First-principles data

PbSbF7 [P-1, no. 2]
functional: r²SCAN+rVV10
V/N: 13.5 Å³ per atom